DFT results

Cs2 H2 Pt1 [I4/mmm] by DFT (r2SCAN) (remark: doubtful) => m_h* (harmonic average over directions) 1.278 mₑ
ordered Al₀.₇₅Ga₀.₂₅GeSe [R3̄m] by HLE16 => m_h* (harmonic average over directions) 0.224 mₑ
tetragonal CHN [I4mm] by r²SCAN+rVV10 (remark: doubtful) => m_h* (harmonic average over directions) 2.525 mₑ
Ba2 Mg3 O5 [Immm] by DFT (r2SCAN) => m_h* (harmonic average over directions) 0.933 mₑ, max. Γ phonon freq. (computed cell) 550.8 1/cm
RbLiHgTe2 [Cmme] by rev-vdW-DF2 (remark: doubtful) => m_h* (harmonic average over directions) 1.385 mₑ
Co3 Ir1 Sb4 Te4 [R3] by vdW-DF3-opt1 (remark: doubtful: the gap is so narrow that the bands may be inverted) => m_h* (harmonic average over directions) 0.302 mₑ
Ag1 Br4 Li1 Zn1 [I4̄] by DFT-PBEsol (remark: doubtful) => m_h* (harmonic average over directions) 0.942 mₑ
Ca1 La2 O6 Sn1 [R3] by DFT-PBEsol => m_h* (harmonic average over directions) 1.477 mₑ, Hill-averaged shear modulus G_H 52.73 GPa, VRH-averaged elastic modulus E 135.7 GPa, stiffness matrix element C11 227.8 GPa, stiffness matrix element C12 113.8 GPa